Computed values

r2SCAN+rVV10 run on GeW₆Mo₁₂Se₃₆ in P3̄m1 (remark: the magnetic order is undecided) finished: total magnetic moment = 1.96 μB per formula unit